| Crystal | Symmetry | Case | Functional | Result |
|---|---|---|---|---|
| CuCmOTe | P4/nmm | - | HSE06 | computed smallest valence-to-conduction band separation at the same k-point 2.32 eV; computed E_g^SOC 1.99 eV |
| ZnCd3As8 | P-3m1 | - | PBEsol | heat of formation 0.09 eV atom⁻¹ |
| K2WF7 | C2/c | - | r²SCAN+U | saturation magnetisation μ_0M_s 0.071 T |
| AlTaO4 | C2/m | conduction electrons | HSE06 with spin–orbit coupling | thermopower at 300 K for a doping level of 1e+18 cm⁻³ -613 μV K⁻¹; thermopower at 300 K for a doping level of 1e+19 cm⁻³ -416 μV K⁻¹; thermopower at 300 K for a doping level of 1e+20 cm⁻³ -224 μV K⁻¹; thermopower at 300 K for a doping level of 1e+21 cm⁻³ -65 μV K⁻¹ |